| Compound | Symmetry | Theory | Result |
|---|---|---|---|
| C26H26Cu2N8O8 | P-1 | r²SCAN+rVV10 | nearest neighbours (C–H) 1.08 Å; nearest neighbours (C–O) 1.24 Å; nearest neighbours (C–N) 1.33 Å; nearest neighbours (C–C) 1.36 Å; nearest neighbours (Cu–N) 1.95 Å |
| cubic HfO2 | Fm-3m | r2SCAN | nearest neighbours (Hf–O) 2.19 Å |
| monoclinic BaPt2SnBi | No. 11 | r²SCAN+rVV10 | nearest neighbours (Pt–Sn) 2.68 Å; nearest neighbours (Pt–Bi) 2.81 Å; nearest neighbours (Ba–Pt) 3.18 Å |
| orthorhombic Ba3AlAs3 | No. 62 | r²SCAN+rVV10 | nearest neighbours (Al–As) 2.48 Å; nearest neighbours (Ba–As) 3.19 Å |
| LiInCl4 | C2/m | r²SCAN+rVV10 | nearest neighbours (In–Cl) 2.44 Å; nearest neighbours (Li–Cl) 2.55 Å |
| orthorhombic BaCuGe2 | No. 63 | r2SCAN | nearest neighbours (Cu–Ge) 2.48 Å; nearest neighbours (Ba–Ge) 3.36 Å |
| YbF3 | Pnma | r2SCAN | nearest neighbours (Yb–F) 2.17 Å |
| hexagonal Nb2V3Ni | No. 194 | r2SCAN | nearest neighbours (V–V) 2.41 Å; nearest neighbours (V–Ni) 2.52 Å; nearest neighbours (Nb–Ni) 2.89 Å |
| cubic Yb6Cu16Al7 | No. 225 | r2SCAN | nearest neighbours (Cu–Al) 2.50 Å; nearest neighbours (Yb–Cu) 2.92 Å |
| tetragonal Sr2NiReO6 | No. 87 | r2SCAN | nearest neighbours (Re–O) 1.90 Å; nearest neighbours (Ni–O) 2.03 Å; nearest neighbours (Sr–O) 2.61 Å |
| Zr3N | R-3c | r2SCAN | nearest neighbours (Zr–N) 2.27 Å |
| monoclinic Ag3As11 | No. 8 | r²SCAN+rVV10 | nearest neighbours (As–As) 2.43 Å; nearest neighbours (Ag–As) 2.57 Å |
| tetragonal Sc2Ni2In | No. 127 | r2SCAN | nearest neighbours (Ni–Ni) 2.48 Å; nearest neighbours (Sc–Ni) 2.66 Å; nearest neighbours (Ni–In) 2.83 Å |
| rhombohedral Cu3V4Te8 | No. 160 | r2SCAN | nearest neighbours (Cu–Te) 2.52 Å; nearest neighbours (V–Te) 2.69 Å |
| orthorhombic Ti5In2Si2 | No. 64 | r2SCAN | nearest neighbours (Si–Si) 2.38 Å; nearest neighbours (Ti–Si) 2.47 Å; nearest neighbours (Ti–In) 2.82 Å |
| orthorhombic TiPdZn | No. 40 | r2SCAN | nearest neighbours (Pd–Zn) 2.68 Å; nearest neighbours (Ti–Zn) 2.71 Å |
| Y4Bi2SbSe | P2/m | r²SCAN+rVV10 | nearest neighbours (Y–Se) 3.01 Å; nearest neighbours (Y–Sb) 3.04 Å; nearest neighbours (Y–Bi) 3.09 Å |
| monoclinic K2PmSmTe4 | No. 10 | r²SCAN+rVV10 | nearest neighbours (Sm–Te) 3.15 Å; nearest neighbours (Pm–Te) 3.16 Å; nearest neighbours (K–Te) 3.48 Å |
| tetragonal La5GaSn2 | No. 140 | r2SCAN | nearest neighbours (Ga–Ga) 3.24 Å; nearest neighbours (La–La) 3.24 Å; nearest neighbours (La–Ga) 3.28 Å; nearest neighbours (La–Sn) 3.30 Å |
| tetragonal Ta3Cr2Ru | No. 123 | r2SCAN | nearest neighbours (Ta–Cr) 2.65 Å; nearest neighbours (Ta–Ru) 2.73 Å |
| orthorhombic La2Ag4Al5 | No. 69 | r2SCAN | nearest neighbours (Ag–Al) 2.61 Å; nearest neighbours (La–Ag) 3.20 Å |
| Ba2SrY2Cu2PtO10 | C2/m | r2SCAN | nearest neighbours (Cu–O) 1.93 Å; nearest neighbours (Pt–O) 2.01 Å; nearest neighbours (Y–O) 2.25 Å; nearest neighbours (Ba–O) 2.48 Å; nearest neighbours (Sr–O) 2.61 Å |
| monoclinic Rb2La2TiS6 | No. 12 | r²SCAN+rVV10 | nearest neighbours (Ti–S) 2.48 Å; nearest neighbours (La–S) 2.86 Å; nearest neighbours (Rb–S) 3.29 Å |
| monoclinic Y3Au4Ga2 | No. 12 | r2SCAN | nearest neighbours (Au–Ga) 2.56 Å; nearest neighbours (Y–Au) 3.04 Å |